r²SCAN predicts that CsAgTe in Cmcm has a density of 4.74 g/cm³, an energy above competing phases of 28 meV/atom and a cohesive energy of 2.67 eV/atom. HSE predicts that beta-platinum(II) iodide has a computed least direct gap of 2.09 eV. r²SCAN gives KBBF in R32, No. 155 an electronic permittivity by r2SCAN of 2.15. GGA-PBE predicts that LuAu4 in I4/m, No. 87 has a shear modulus of 34.1 GPa and a Young's modulus of 94 GPa. r2SCAN+rVV10 predicts that Rb2ZrO3 in Cmcm has a bulk modulus of 53 GPa. r²SCAN predicts that Na4(CO3)F2 in P1, No. 1 has a density of 2.55 g/cm³ and a cohesive energy of 4.48 eV/atom. HSEsol predicts that Li3LaO3 in R-3, No. 148 has a computed band gap of 5.85 eV. PBE+D3(BJ) gives a sheet of FeNbTe3 in P2_1/m, No. 11 (2-layer stack) a cleavage energy of 0.58 J/m². r²SCAN gives Ca4Y2Mg3Al9 in R-3m, No. 166 (NSP calculation) a formation energy of -0.34 eV per atom. GGA-PBE gives K3AuO2 in P42/mnm a net magnetic moment of 0.00 μB per atom. r²SCAN predicts that strontium thiogallate in Cccm, No. 66 has a density of 3.53 g/cm³, an energy above competing phases of 14 meV/atom and a cohesive energy of 4.12 eV/atom. rev-vdW-DF2 gives a sheet of boron arsenide in P-6m2, No. 187 (3-layer stack) a cleavage energy of 0.31 J/m².